Simulation summary

Compound, Symmetry, Functional, Result
brownmillerite-type Sr2In2O5, -, SevenNet-l3i5 (machine-learned potential), unit-cell volume (36 atoms) 581.9 Å³; volume per atom 16.17 Å³
LiPu4F10, "P-1, no. 2", r2SCAN meta-GGA, unit cell volume 228.9 Å³; number of atoms in the cell 15
Pb4CdTe5, I4/mmm, MACE-MPA-0 (machine-learned potential), unit-cell volume 683.5 Å³; number of formula units Z 2; volume per atom 34.18 Å³
Ga5AlN6, "P3m1, no. 156", DFT (PBE), conventional cell volume 138.8 Å³; number of atoms in the cell 12
TaWCo3Ni3, "Amm2, no. 38", DFT (PBEsol), cell volume (Z = 2) 183.6 Å³
Ga3AlPAs3, Pmm2, PET-OMat-S (machine-learned potential), unit cell volume 183.9 Å³; number of formula units Z 1; volume per atom 22.99 Å³
marcasite-type ruthenium diarsenide, -, revPBE+D3, unit cell volume (Z = 2) 97.98 Å³
Zr2TaHfN4, "P-6m2, no. 187", MACE-MPA-0 (machine-learned potential), volume of the conventional unit cell (Z = 1) 93.00 Å³
perovskite KZnF3, Pm-3m, rVV10, volume of the unit cell 68.90 Å³; number of formula units Z 1
Hf4CN3, C2/m, PET-OMAD-S (machine-learned potential), unit-cell volume 185.3 Å³; number of formula units Z 2
CaO, P63/mmc, r2SCAN meta-GGA, unit cell volume 66.14 Å³; number of formula units Z 2
CsHgBiF6, "P312, no. 149", HSE06 hybrid DFT, unit cell volume (Z = 1) 213.7 Å³
Mg2Cd2S2SeTe, "Amm2, no. 38", r2SCAN meta-GGA, unit cell volume 435.7 Å³; number of formula units Z 2
TiNiP, Pnma, r2SCAN meta-GGA, unit cell volume (12 atoms) 147.7 Å³; volume per atom 12.31 Å³
NaMo2O4F5, "C2, no. 5", HSE06+D3, unit cell volume 368.4 Å³; number of formula units Z 2; volume per atom 15.35 Å³
KSrHfNbO6, "F-43m, no. 216", r2SCAN meta-GGA, volume of the unit cell 532.8 Å³; number of formula units Z 4
Hf2FeCd, P4/mmm, PET-OMat-S (machine-learned potential), conventional cell volume 74.16 Å³; number of atoms in the cell 4
Ge2SiO6, "Ibam, no. 72", HSE06 hybrid DFT, unit cell volume 558.0 Å³; number of atoms in the cell 36
Na2LiRh3O6, "C2/m, no. 12", r2SCAN meta-GGA, volume of the conventional unit cell (24 atoms) 248.4 Å³
RhPtGa, "Pnma, no. 62", r2SCAN meta-GGA, volume of the conventional unit cell (Z = 4) 171.4 Å³
β-quartz silicon dioxide, -, DFT (PBEsol), cell volume V (Z = 3) 124.7 Å³; volume per atom 13.86 Å³
Pd3Ge4, C2/m, MACE-MPA-0 (machine-learned potential), cell volume 246.1 Å³; number of formula units Z 2
BaCa2S3, Immm, HSE06 hybrid DFT, cell volume V 331.1 Å³; number of formula units Z 2
cesium thallium trichloride (CsTlCl3), "Fm-3m, no. 225", r2SCAN meta-GGA, volume of the conventional unit cell (Z = 8) 1394 Å³; volume per atom 34.86 Å³
La3CuAu2In3, P-62m, r2SCAN meta-GGA, volume of the unit cell 223.7 Å³; number of atoms in the cell 9
TiYAl2O6, I-42m, DFT (PBEsol), volume of the conventional unit cell (20 atoms) 190.1 Å³; volume per atom 9.507 Å³
LaAl4Si3, "C2/m, no. 12", r2SCAN meta-GGA, unit cell volume (Z = 4) 662.7 Å³
GaAlTe3, Imma, optB88-vdW, cell volume 595.5 Å³; number of atoms in the cell 20
cadmium diphosphide (CdP2), "P63/mmc, no. 194", optB86b-vdW, unit-cell volume (6 atoms) 128.6 Å³
aluminium tantalate (AlTaO4), "F-43m, no. 216", DFT (PBEsol), volume of the unit cell 574.0 Å³; number of atoms in the cell 24
LaPb3, "Pm-3m, no. 221", r2SCAN meta-GGA, volume of the unit cell 120.8 Å³; number of formula units Z 1
TiVInC, "P63mc, no. 186", r2SCAN+rVV10, volume of the conventional unit cell 111.7 Å³; number of formula units Z 2